{"compound": "CdZn3Te2Se2", "space_group": "Pmm2, No. 25", "method": "PBEsol", "conventional cell volume [Å³]": 211.5, "number of atoms in the cell": 8}
{"compound": "CuO", "space_group": "P63mc, No. 186", "method": "SevenNet-l3i5 (machine-learned potential)", "remark": "doubtful: it relaxed to a cell whose proportions differ from the given one's by over 8%", "conventional cell volume (Z = 2) [Å³]": 46.70, "volume per atom [Å³]": 11.68}
{"compound": "Ag2HgSI2", "space_group": "Cmc21", "method": "r2SCAN+rVV10", "conventional cell volume (24 atoms) [Å³]": 735.4, "volume per atom [Å³]": 30.64}
{"compound": "CdZnAl4O8", "space_group": "F-43m", "method": "r2SCAN", "conventional cell volume [Å³]": 558.9, "number of formula units Z": 4}
{"compound": "InSnSe3", "space_group": "P-1, No. 2", "method": "PBEsol", "conventional cell volume (Z = 2) [Å³]": 274.3, "volume per atom [Å³]": 27.43}
{"compound": "YZrPt4Al2", "space_group": "P-6m2", "method": "PET-OMat-S (machine-learned potential)", "conventional cell volume [Å³]": 145.5, "number of formula units Z": 1}
{"compound": "ScNi4As2", "space_group": "Cmmm, No. 65", "method": "r2SCAN", "conventional cell volume [Å³]": 191.0, "number of atoms in the cell": 14}
{"compound": "In4Se3", "space_group": "Pnnm", "method": "revPBE", "conventional cell volume [Å³]": 871.6, "number of formula units Z": 4}
{"compound": "Cs6PbSe4", "space_group": "P63mc, No. 186", "method": "r2SCAN+rVV10", "conventional cell volume (22 atoms) [Å³]": 941.8}
{"compound": "In2Si5", "space_group": "R-3m", "method": "LDA", "conventional cell volume (hexagonal axes, 21 atoms) [Å³]": 391.3, "volume per atom [Å³]": 18.63}
{"compound": "Ru2PdGa4", "space_group": "I4/mmm, No. 139", "method": "r2SCAN", "conventional cell volume [Å³]": 211.8, "number of formula units Z": 2}
{"compound": "SnPb2SiO8", "space_group": "Cmmm, No. 65", "method": "PET-OMAD-S (machine-learned potential)", "conventional cell volume [Å³]": 286.9, "number of atoms in the cell": 24}
{"compound": "NbMn", "space_group": "R-3m, No. 166", "method": "PBE", "conventional cell volume (hexagonal axes, 6 atoms) [Å³]": 89.48}
{"compound": "cubic CoGe", "method": "LDA", "conventional cell volume [Å³]": 92.63, "number of formula units Z": 4, "volume per atom [Å³]": 11.58}
{"compound": "HfCuAl", "space_group": "Imm2, No. 44", "method": "r2SCAN", "conventional cell volume [Å³]": 195.1, "number of formula units Z": 4, "volume per atom [Å³]": 16.26}
{"compound": "RhAl3", "space_group": "Pm-3n, No. 223", "method": "PBEsol", "conventional cell volume (Z = 2) [Å³]": 115.6}